Be3Li2Si [P312] / r2SCAN meta-GGA / ρ_calc 1.45 g cm⁻³ / energy above the convex hull of competing phases 124 meV per atom / E_coh 3.23 eV/atom / total density of states (TDOS) at EF 0.16 per eV per atom